crystal; space group; theory; result
V2TiSiC4; P3m1; WC; "conventional cell volume (8 atoms) 91.32 Å³; volume per atom 11.41 Å³"
In4AlP2As3; Cm; PBEsol; "conventional cell volume 517.9 Å³; number of formula units Z 2"